Simulation summary

## NiW₄ (space group No. 87), (001) biaxial strain, ε = -3%
PBEsol+DMFT results
coefficient of the T-linear term in the electronic heat capacity: 9.815 mJ/(mol K²)

## YTe₂ (space group No. 71)
r2SCAN+rVV10 results
energy above the hull (EAH): 21 meV atom⁻¹
atomization energy per atom: 4.51 eV/atom
N(E_F): 0.31 per eV per atom
bare electronic specific heat coefficient γ: 2.19 mJ/(mol K²)
D_calc: 6.27 g/cm^3
spin-orbit-corrected formation energy per atom: -1.394 eV/atom

## Nb₄Ta₅Ti₄ (space group No. 12)
r²SCAN results
energy above the hull (EAH): 50 meV atom⁻¹
atomization energy per atom: 6.44 eV/atom
N(E_F): 1.42 per eV per atom
bare electronic specific heat coefficient γ: 43.6 mJ/(mol K²)
D_calc: 10.54 g/cm^3
cohesive energy with SOC: 6.23 eV/atom

## Ca6BiO8 (space group Fm-3m)
r²SCAN results
energy above the hull (EAH): 51 meV atom⁻¹
atomization energy per atom: 5.27 eV/atom
N(E_F): 0.21 per eV per atom
bare electronic specific heat coefficient γ: 7.3 mJ/(mol K²)
D_calc: 4.29 g/cm^3
spin-orbit-corrected formation energy per atom: -2.741 eV/atom

## ZrU₃Tl₃S₈ (space group No. 166)
r2SCAN+rVV10 results
energy above the hull (EAH): 63 meV atom⁻¹
atomization energy per atom: 5.13 eV/atom
N(E_F): 0.18 per eV per atom
bare electronic specific heat coefficient γ: 6.3 mJ/(mol K²)
D_calc: 6.79 g/cm^3
spin-orbit-corrected formation energy per atom: -1.381 eV/atom

## Au₅Ag₅Mg₂ (space group No. 12)
r²SCAN results
energy above the hull (EAH): 40 meV atom⁻¹
atomization energy per atom: 3.13 eV/atom
N(E_F): 0.25 per eV per atom
bare electronic specific heat coefficient γ: 7.1 mJ/(mol K²)
D_calc: 12.53 g/cm^3
spin-orbit-corrected formation energy per atom: -0.221 eV/atom

## alpha-AlTi₃C₂
r²SCAN results
vib. entropy (50 K): 1.8 J/(mol K)
vib. entropy (100 K): 15.0 J/(mol K)
vib. entropy (200 K): 56.4 J/(mol K)
vib. entropy (298 K): 96.0 J/(mol K)
vib. entropy (600 K): 184.2 J/(mol K)
vib. entropy (1000 K): 256.8 J/(mol K)

## GdBaCl₅ (space group No. 15)
harmonic phonons (r2SCAN+rVV10, with PBEsol's Born charges) results
ω_upper/ω_lower of the lowest phonon gap (r2SCAN, 1 if none): 1
E_ZPE (r2SCAN): 27.3 meV atom⁻¹
r2SCAN vibrational entropy at 298 K: 260.4 J/(mol K)
lattice specific heat at 298 K in the harmonic approximation (r2SCAN): 166.6 J/(mol K)

## InPd₁₄Zr (space group No. 123)
r²SCAN results
energy above the hull (EAH): 30 meV atom⁻¹
atomization energy per atom: 4.44 eV/atom
N(E_F): 0.85 per eV per atom
bare electronic specific heat coefficient γ: 32.0 mJ/(mol K²)
D_calc: 11.37 g/cm^3

## Zr5Si4 (space group P41212)
r²SCAN results
Cv (T = 50 K): 33.3 J/(mol K)
Cv (T = 100 K): 104.4 J/(mol K)
Cv (T = 200 K): 176.4 J/(mol K)
Cv (T = 298 K): 199.8 J/(mol K)
Cv (T = 600 K): 217.8 J/(mol K)
Cv (T = 1000 K): 222.3 J/(mol K)

## AgPd₂Ca (space group No. 123)
r²SCAN results
energy above the hull (EAH): 38 meV atom⁻¹
atomization energy per atom: 3.79 eV/atom
N(E_F): 0.27 per eV per atom
bare electronic specific heat coefficient γ: 2.56 mJ/(mol K²)
D_calc: 8.44 g/cm^3

## CaMg2Sb2 (space group P-3m1)
GGA-PBEsol results
lowest Γ-point phonon frequency excluding acoustic modes (imaginary reported as negative): 77.60 cm⁻¹
direction-averaged CLTE at 300 K: 14.29 ×10⁻⁶ K⁻¹
CTE perpendicular to c at 300 K: 12.27 ×10⁻⁶ K⁻¹
linear thermal expansivity along c at 300 K: 18.33 ×10⁻⁶ K⁻¹
Grüneisen parameter at 300 K: 1.290
heat capacity C_p at 300 K: 120.20 J/(mol K)

## Au₂RuZr (space group No. 123)
r²SCAN results
energy above the hull (EAH): 63 meV atom⁻¹
atomization energy per atom: 5.13 eV/atom
N(E_F): 0.16 per eV per atom
bare electronic specific heat coefficient γ: 1.56 mJ/(mol K²)
D_calc: 14.41 g/cm^3
spin-orbit-corrected formation energy per atom: -0.454 eV/atom

## Sc2NiRu3 (space group R-3m)
r²SCAN results
energy above the hull (EAH): 1 meV atom⁻¹
atomization energy per atom: 5.69 eV/atom
N(E_F): 0.50 per eV per atom
bare electronic specific heat coefficient γ: 7.08 mJ/(mol K²)
D_calc: 8.09 g/cm^3

## MgCaBa₆ (space group No. 139)
r²SCAN results
energy above the hull (EAH): 40 meV atom⁻¹
atomization energy per atom: 1.99 eV/atom
N(E_F): 1.09 per eV per atom
bare electronic specific heat coefficient γ: 20.48 mJ/(mol K²)
D_calc: 3.20 g/cm^3

## (100)-oriented Al₂Fe₃ surface (space group No. 43), film 8.6 angstroms in thickness
PBEsol+DMFT results
remark: doubtful: the cells may differ in a second way, such as a distortion that only some of them made, so their differences needn't come from the stated change
coefficient of the T-linear term in the electronic heat capacity: 68.35 mJ/(mol K²)

## In₃SbS₂ (space group No. 31)
r2SCAN+rVV10 results
energy above the hull (EAH): 101 meV atom⁻¹
atomization energy per atom: 3.25 eV/atom
N(E_F): 0.31 per eV per atom
bare electronic specific heat coefficient γ: 4.38 mJ/(mol K²)
D_calc: 5.98 g/cm^3
spin-orbit-corrected formation energy per atom: -0.435 eV/atom

## PtW (space group No. 38)
r²SCAN results
energy above the hull (EAH): 79 meV atom⁻¹
atomization energy per atom: 7.01 eV/atom
N(E_F): 0.58 per eV per atom
bare electronic specific heat coefficient γ: 2.72 mJ/(mol K²)
D_calc: 20.5 g/cm^3
spin-orbit-corrected formation energy per atom: -0.162 eV/atom

## Ir₂Ba₄O₉ (space group No. 164)
r²SCAN results
Cv (T = 50 K): 88 J/(mol K)
Cv (T = 100 K): 176 J/(mol K)
Cv (T = 200 K): 268 J/(mol K)
Cv (T = 298 K): 314 J/(mol K)
Cv (T = 600 K): 356 J/(mol K)
Cv (T = 1000 K): 368 J/(mol K)

## AlGaIr₂ (space group No. 225)
r2SCAN, harmonic results
ω_upper/ω_lower of the lowest phonon gap (r2SCAN, 1 if none): 1.08
E_ZPE (r2SCAN): 34.8 meV atom⁻¹
r2SCAN vibrational entropy at 298 K: 125.2 J/(mol K)

## Ca4PdAu3 (space group I4/mmm)
r²SCAN results
energy above the hull (EAH): 37 meV atom⁻¹
atomization energy per atom: 3.62 eV/atom
N(E_F): 0.60 per eV per atom
bare electronic specific heat coefficient γ: 11.36 mJ/(mol K²)
D_calc: 7.74 g/cm^3
spin-orbit-corrected formation energy per atom: -0.784 eV/atom

## Zn₄PdY (space group No. 63)
r²SCAN results
energy above the hull (EAH): 105 meV atom⁻¹
atomization energy per atom: 2.75 eV/atom
N(E_F): 0.46 per eV per atom
bare electronic specific heat coefficient γ: 6.54 mJ/(mol K²)
D_calc: 7.30 g/cm^3

## CaYPd4In2 (space group P-6m2)
r²SCAN results
energy above the hull (EAH): 11 meV atom⁻¹
atomization energy per atom: 4.22 eV/atom
N(E_F): 0.50 per eV per atom
bare electronic specific heat coefficient γ: 9.36 mJ/(mol K²)
D_calc: 7.97 g/cm^3

## AgBaP (space group No. 187)
PET-OMAD-S (machine-learned potential) results
standard entropy at 298.15 K: 124.35 J/(mol K)